Computed values

1. KInBr3 (space group R3): PET-MAD-S 1.6+D3(BJ) (machine-learned potential) energy of formation -1.5 eV per atom
2. C<sub>5</sub>H<sub>12</sub>Cl<sub>2</sub>N<sub>4</sub>OZn (space group P-1, #2), at 1.5 GPa: rVV10 (remark: doubtful: two programs disagree under rVV10) mean electron mass 2.94 electron masses
3. LaAuO (space group P4/nmm): HISS lowest optical phonon at the zone centre (negative if imaginary) 46.75 cm⁻¹
4. RbGd<sub>2</sub>Ag<sub>3</sub>Te<sub>5</sub> (space group Cmcm, #63): r²SCAN+rVV10 calculated band gap 1.2 eV
5. Ru<sub>2</sub>P/β-Ga<sub>2</sub>O<sub>3</sub>(001) Schottky contact: DFT (r2SCAN) interface energy 1.79 J/m²
6. Ba<sub>5</sub>BiPo<sub>4</sub>O<sub>15</sub> (space group C2/m, #12): DFT (r2SCAN) states at Fermi level with spin-orbit coupling 0.08 per eV per atom
7. C<sub>15</sub>H<sub>13</sub>BrO<sub>3</sub>S (space group P2<sub>1</sub>, #4): hybrid DFT (HSE06) calculated least direct gap 2.52 eV, calculated band gap with spin-orbit coupling 2.52 eV
8. Tl<sub>2</sub>(SeO<sub>3</sub>)<sub>3</sub> (space group P2<sub>1</sub>/c, #14): r²SCAN+rVV10 energy above hull 0.0 meV/atom, cohesive energy 3.60 eV/atom, density 6.17 g/cm³, formation energy with spin-orbit coupling -0.839 eV/atom
9. SrCaPd<sub>2</sub>Al<sub>4</sub>Si<sub>2</sub> (space group C2, #5), (100)-plane biaxial strain: +2.4%, cell clamped out of plane: DFT (r2SCAN) density of states within about 0.2 eV of the Fermi level 0.273 states/eV per atom, energy relative to the unstrained cell 13.35 meV/atom, mean in-plane stress, positive in tension 4.364 GPa
10. C<sub>15</sub>HClF<sub>10</sub>N<sub>2</sub>O<sub>2</sub> (space group Cmc2<sub>1</sub>, #36): r²SCAN+rVV10 energy above hull 300 meV/atom, cohesive energy 5.33 eV/atom, density 2.06 g/cm³
11. MgCdSeTe (space group R3m, #160), (11-20) slab, 6.6-Å-thick slab: HISS+SOC calculated band gap 2.9 eV
12. Rh<sub>8</sub>Ge (space group I4/mmm, #139), -1.5% (110) biaxial strain: DFT (PBEsol) volume 13 Å³ per atom
13. MgCr<sub>3</sub>(SO<sub>4</sub>)<sub>3</sub>(SeO<sub>4</sub>)<sub>3</sub> (space group P1, #1): r²SCAN+U shifted to the HSE06 gap refractive index at 589 nm (nearly perpendicular to the ab plane) 1.17, refractive index at 589 nm (at 19° from a) 1.74, refractive index at 589 nm (at 46° from b) 1.79
14. Ti<sub>4</sub>VGe<sub>3</sub> (space group I4/mcm, #140), (100) slab, 9.9-Å-thick slab: DFT (r2SCAN) work function 4.1 eV
15. Ca<sub>2</sub>NiGa<sub>3</sub> (space group P6<sub>3</sub>/mmc, #194): DFT (r2SCAN) electrons per atom (filled shells, Ni 3d) 8.9, band centre from the Fermi level (filled shells, Ni 3d) -1.85 eV, electrons per atom (filled shells, Ga 4s) 1.3, band centre from the Fermi level (filled shells, Ga 4s) -6.34 eV, electrons per atom (filled shells, Ga 4p) 2.7, band centre from the Fermi level (filled shells, Ga 4p) -2.76 eV
16. TeSe<sub>3</sub>O (space group P1, #1), N<sub>O</sub>, Wyckoff position 1a at (0.33, 0.8, 0.02), chemical potentials most favourable to the defect: r²SCAN+rVV10 with HSE06 band edges (remark: further charges may be stable) formation energy with Fermi level at valence band top (charge +1) 3.36 eV, formation energy with Fermi level at valence band top (charge 0) 2.84 eV, formation energy with Fermi level at valence band top (charge -1) 3.12 eV
17. Mg<sub>4</sub>Ir<sub>7</sub>P<sub>6</sub> (space group Im-3m, #229): DFT (r2SCAN) (remark: metallic, and in good metals electrons carry most of the heat) bulk over shear modulus 2.21, longitudinal sound speed 5.33 km/s, transverse sound speed 2.84 km/s, mean sound speed 3.17 km/s, Debye temperature 388 K, minimum lattice thermal conductivity 1.0 W/(m K)
18. CdPt5Sb (space group P4/mmm): HSE12 calculated band gap 0.0 eV
19. Al<sub>3</sub>Ga<sub>2</sub>PAs<sub>4</sub> (space group Imm2, #44): DFT (LDA) hole mass (harmonic mean over directions) 0.191 m_e
20. Sr2CaP4 (space group Fdd2), at 600 K: r²SCAN+rVV10 lattice thermal conductivity (a) 1.2 W/(m K), lattice thermal conductivity (b) 0.95 W/(m K), lattice thermal conductivity (c) 1.3 W/(m K)
21. NaSmSe<sub>2</sub> (space group R-3m, #166): hybrid DFT (HSE06) electronic permittivity 5.43, refractive index 2.33, birefringence 0.275, reflectance below the gap 0.159, electronic polarisability 14.9 Å³ per formula unit
22. Ca<sub>2</sub>MgAsP (space group Cmc2<sub>1</sub>, #36): DFT (r2SCAN) highest phonon frequency 389 cm-1, highest longitudinal phonon frequency at gamma 389 cm-1, mean phonon frequency 193 cm-1, Debye temperature of the mean phonon frequency 370 K, widest phonon gap 9 cm-1, zero point energy 35.8 meV/atom
23. MnCoPd<sub>2</sub>Ni<sub>2</sub> (space group P2/m, #10): hybrid DFT (HSE06) net moment 1.5 μB per atom
24. BiMoO4 (space group P21/c): DFT (r2SCAN) density 7.40 g/cm³, cohesive energy 5.00 eV/atom